r²SCAN predicts that ordered Cd<sub>0.25</sub>Hg<sub>0.75</sub>S<sub>0.25</sub>Se<sub>0.5</sub>Te<sub>0.25</sub> (space group Cm, no. 8) has a maximum zone-centre vibrational frequency of the computational cell of 253.8 1/cm and a mixing enthalpy with respect to I-42m Cd<sub>4</sub>SSe<sub>2</sub>Te and I-42m Hg<sub>4</sub>SSe<sub>2</sub>Te of 3.228 meV atom⁻¹.
r²SCAN with HSE06 band edges gives a N-on-O substitution in fergusonite yttrium niobate (Wyck. 8f, x/a = 0.25, y/b = 0.47, z/c = 0.2) an emission linewidth at 300 K for electron capture by the 0 charge state of 0.68 eV.
r²SCAN+rVV10 predicts that Ta2NiSe7 (space group C2/m) has a N(E<sub>F</sub>) including spin-orbit coupling of 0.11 per eV per atom.
GGA-PBEsol predicts that a neutral Ge vacancy (next to 5 Ge, 3 Nb and 2 Ta) in TaNbGe4 (space group C2/m) (48-atom cell, from the pure elements) has an energy of formation of 2.96 eV.
r²SCAN+rVV10 predicts that Y4GeAsTe2 (space group P2/m) has an elastic constant C<sub>44</sub> of 59.4 GPa, an elastic constant C<sub>55</sub> of 59.4 GPa, an elastic constant C<sub>66</sub> of 48.6 GPa, an elastic constant C<sub>15</sub> of -19.6 GPa, an elastic constant C<sub>25</sub> of 19.3 GPa and an elastic constant C<sub>35</sub> of -0.3 GPa.
HSE06 predicts that LuCuO2 (space group R-3m) has an electron band mass of 0.66 m_e.
PBEsol+DMFT at 600 K with no U on the anions gives BaCoTeO6 (space group P312) (remark: as a metal, which may be false) a DMFT luminous transmittance of a 10 nm thick metallic film of 72 %, a DMFT optical spectral weight below 0.5 eV relative to band theory of 18 %, a solar absorptivity of the planar metal surface from dynamical mean-field theory of 80 %, an absorption coefficient at a wavelength of 633 nm from dynamical mean-field theory of 11.2 per μm, a 633 nm optical reflectivity within DMFT of 20 % and a paramagnetic band gap in the DMFT optical calculation of 0.0 eV.
r²SCAN predicts that Y8CoAl3 (space group P63mc) has a calculated E<sub>gap</sub> of 0.09 eV.